formula; space group; theory; result
tetragonal TiCaO₃ perovskite; -; PET-OMAD-S (machine-learned potential); unit cell volume (Z = 4) 220.8 Å³
monoclinic Al₂YCaSi₂; C2/m; LDA; "unit-cell volume 238.6 Å³; number of atoms in the cell 12"
Tm3Fe11B4; P6/mmm; PBE; "unit cell volume 218.5 Å³; number of formula units Z 1"
cubic RhNaCs₂Cl₆; Fm3̄m; vdW-DF-C09; "unit cell volume 1042 Å³; number of formula units Z 4"